Calculated properties

Formula; Symmetry; Theory; Result
Al3As2P; Cc, monoclinic; DFT-PBEsol; "unit cell volume 529.4 Å³; number of atoms in the cell 24"
Ni2Sc2Te5; C2/m, monoclinic; r2SCAN+rVV10; "cell volume V (Z = 2) 483.7 Å³; volume per atom 26.87 Å³"
AuSn; I4/mmm, tetragonal; DFT-r2SCAN; "unit cell volume 92.19 Å³; number of atoms in the cell 4"
PbIBr; P-6m2; rev-vdW-DF2; "cell volume 103.6 Å³; number of atoms in the cell 3"
SnO2; P6222; DFT-r2SCAN; "cell volume V 204.6 Å³; number of formula units Z 3; volume per atom 22.73 Å³"
Ca6SnO8; Fm-3m, cubic; DFT-r2SCAN; "conventional cell volume 863.4 Å³; number of formula units Z 4"
HfRu5Cu2; Pbcm, orthorhombic; DFT-r2SCAN; "volume of the unit cell 893.4 Å³; number of atoms in the cell 64"
SnGeO4; I-4m2, tetragonal; PET-OMAD-S+D3(BJ) (machine-learned potential); "volume of the conventional unit cell 143.8 Å³; number of formula units Z 2"
KZn2Sb2; I4/mmm, tetragonal; r2SCAN+rVV10; unit cell volume (Z = 2) 270.1 Å³
Ni5Cu7; Cmmm, orthorhombic; DFT-r2SCAN; "volume of the unit cell (24 atoms) 263.8 Å³; volume per atom 10.99 Å³"
TiIr; Pmma, orthorhombic; DFT-PBEsol; cell volume (4 atoms) 58.74 Å³
Sc3SbTe2; Immm; r2SCAN+rVV10; unit cell volume (12 atoms) 302.3 Å³
Zr6GaSn; P-6m2, hexagonal; DFT-PBE; unit cell volume (8 atoms) 173.1 Å³
YScAlN3; P3m1, trigonal; N12; conventional cell volume (Z = 1) 66.33 Å³
herzenbergite (SnS); -; DFT (LDA); unit cell volume (Z = 4) 184.4 Å³
TiTa3B4; Pmm2, orthorhombic; DFT-PBEsol; cell volume (Z = 1) 87.34 Å³